DFT results

Td-tungsten ditelluride / PBE+D3 / conventional cell volume: 297.2 Å³ / number of atoms in the cell: 12
rhombohedral Sn2AsTe in #166 / MACE-MPA-0 (machine-learned potential) / conventional cell volume (hexagonal axes): 335.5 Å³ / number of atoms in the cell: 12
tetragonal LiSbZr2O6 in #123 / SevenNet-0 (machine-learned potential) / conventional cell volume: 140.4 Å³ / number of atoms in the cell: 10
trigonal Mg2SSe in #156 / PET-OMat-S (machine-learned potential) / conventional cell volume: 99.84 Å³ / number of formula units Z: 1 / volume per atom: 24.96 Å³
hexagonal Y4SnN2S in #187 / DFT (PBEsol) / conventional cell volume (Z = 1): 150.3 Å³ / volume per atom: 18.78 Å³
orthorhombic thallium titanium niobium oxide Tl2TiNb12O33 in #65 / r2SCAN meta-GGA / conventional cell volume: 1434 Å³ / number of atoms in the cell: 96
Hf2VC3 in I4/mmm / PET-OMat-S (machine-learned potential) / conventional cell volume (Z = 2): 137.6 Å³
tetragonal Sc-Ru-Cu compound Sc4Ru3Cu in #123 / r2SCAN meta-GGA / conventional cell volume: 131.0 Å³ / number of atoms in the cell: 8 / volume per atom: 16.38 Å³
orthorhombic In3GaAs2Sb2 in #25 / DFT (PBEsol) / conventional cell volume: 238.5 Å³ / number of formula units Z: 1 / volume per atom: 29.81 Å³
orthorhombic H5NBr2 in #44 / vdW-DF3-opt2 / conventional cell volume: 251.6 Å³ / number of formula units Z: 2
trigonal Sn6SSeTe4 in #164 / vdW-DF2 / conventional cell volume: 412.6 Å³ / number of atoms in the cell: 12
orthorhombic Ru-Rh-Co-Al compound Ru2RhCoAl4 in #65 / PET-OMat-S (machine-learned potential) / conventional cell volume: 209.8 Å³ / number of formula units Z: 2
monoclinic KSbS2 in #15 / r²SCAN+rVV10 / conventional cell volume (16 atoms): 458.2 Å³
tetragonal Ca-Ir-Zn-Ga compound Ca2Ir4ZnGa3 in #115 / r2SCAN meta-GGA / conventional cell volume: 180.5 Å³ / number of formula units Z: 1
AlB5N6 in Cm / PET-MAD-S 1.6 (machine-learned potential) / conventional cell volume (24 atoms): 158.7 Å³
tetragonal calcium iron niobium oxide Ca2FeNbO6 in #123 / DFT (PBEsol) / conventional cell volume: 115.5 Å³ / number of atoms in the cell: 10
tetragonal tin molybdenum fluoride Sn7MoF32 in #123 / optB86b-vdW / conventional cell volume: 535.2 Å³ / number of atoms in the cell: 40 / volume per atom: 13.38 Å³
HfTi3 in P6/mmm / r2SCAN meta-GGA / conventional cell volume: 224.0 Å³ / number of formula units Z: 3
tetragonal Ni-Pt-Be compound Ni3Pt2Be2 in #139 / DFT (PBE) / conventional cell volume: 156.9 Å³ / number of atoms in the cell: 14
HfZrBiSb in P-3m1 / r²SCAN+rVV10 / conventional cell volume: 201.0 Å³ / number of atoms in the cell: 8
HgO in P63mc / PET-OMat-S (machine-learned potential) / conventional cell volume (20 atoms): 373.5 Å³
orthorhombic Ag-Au-Zn compound Ag3Au2Zn2 in #71 / r2SCAN meta-GGA / conventional cell volume: 233.5 Å³ / number of formula units Z: 2
SrLa3Al2 in Pmc21 / r2SCAN meta-GGA / conventional cell volume: 381.0 Å³ / number of atoms in the cell: 12
monoclinic Se2S in #5 / PET-OMAD-S+D3(BJ) (machine-learned potential) / conventional cell volume: 127.9 Å³ / number of formula units Z: 2